Zr4PdCu3 [Cm] by DFT-r2SCAN => unscreened plasma energy of the conduction electrons 2.10 eV, smallest eigenvalue of the unscreened plasma frequency tensor 1.86 eV, lowest plasmon energy ħω_pl 14.93 eV, plasmonic FOM (−Re ε/Im ε) at 633 nm 0.36, absorptance averaged over the solar spectrum in the opaque limit 40 %, fraction of daylight transmitted by a 10-nm-thick film 28 %